First-principles data

When a film of crystalline Ir₃Mg on a-Al₂O₃, with 7 O/nm² at the interface is calculated with r²SCAN (remark: a learned potential made the glass), the work function of the parted electrode is 4.166 eV and the unrelaxed work of separation is 2.572 J/m². We ran r²SCAN on a film of WSi₃ on a-HfSiO₄ (remark: a learned potential made the glass) and found that its work function of the parted electrode is 4.70 eV and its unrelaxed work of separation is 0.689 J/m². We ran r²SCAN on crystalline Zr3HfN4 on amorphous Al2O3 (remark: a learned potential made the glass) and found that its work function of the parted electrode is 4.313 eV and its unrelaxed work of separation is 1.210 J/m². When AuCr on amorphous Al2O3 is calculated with r²SCAN (remark: a learned potential made the glass), the work function of the parted electrode is 4.470 eV and the unrelaxed work of separation is 1.057 J/m². We ran r²SCAN on a film of crystalline Os₃Ti on a-Al₂O₃, with 4.5 O/nm² at the interface (remark: a learned potential made the glass) and found that its work function of the parted electrode is 4.881 eV and its unrelaxed work of separation is 2.372 J/m². When a film of crystalline Rh₃Zr on a-HfO₂ is calculated with r²SCAN (remark: a learned potential made the glass), the work function of the parted electrode is 3.836 eV and the unrelaxed work of separation is 3.194 J/m². We ran r²SCAN on a film of largely disordered Be₃Pt on a-Al₂O₃ (remark: a learned potential made the glass) and found that its work function of the parted electrode is 4.251 eV and its unrelaxed work of separation is 2.776 J/m². We ran r²SCAN on a film of crystalline Mo₃ZrN₄ on a-Al₂O₃, with 4.5 O/nm² at the interface (remark: a learned potential made the glass) and found that its work function of the parted electrode is 5.465 eV. We ran r²SCAN on Ti3Al on amorphous ZrO2 (remark: a learned potential made the glass) and found that its work function of the parted electrode is 3.579 eV and its unrelaxed work of separation is 4.189 J/m². When a film of Fe₃Ir on a-HfO₂ is calculated with r²SCAN (remark: a learned potential made the glass), the work function of the parted electrode is 4.205 eV and the unrelaxed work of separation is 2.417 J/m². When a film of crystalline NbZrN₂ on a-HfSiO₄, with 4.5 O/nm² at the interface is calculated with r²SCAN (remark: a learned potential made the glass), the work function of the parted electrode is 5.042 eV. When a film of Sr₃Ti on a-ZrO₂ is calculated with r²SCAN (remark: a learned potential made the glass), the work function of the parted electrode is 2.78 eV. When a film of largely disordered lanthanum on a-Al₂O₃, with 7 O/nm² at the interface is calculated with r²SCAN (remark: a learned potential made the glass), the work function of the parted electrode is 2.698 eV. When a film of crystalline beryllium on a-HfO₂, with 2 O/nm² at the interface is calculated with r²SCAN (remark: a learned potential made the glass), the work function of the parted electrode is 4.341 eV and the unrelaxed work of separation is 2.555 J/m². We ran r²SCAN on a film of BeSr on a-Al₂O₃ (remark: a learned potential made the glass) and found that its work function of the parted electrode is 2.627 eV and its unrelaxed work of separation is 2.469 J/m². When a film of crystalline Mo₃Mg on a-HfO₂ is calculated with r²SCAN (remark: a learned potential made the glass), the work function of the parted electrode is 4.300 eV and the unrelaxed work of separation is 2.455 J/m².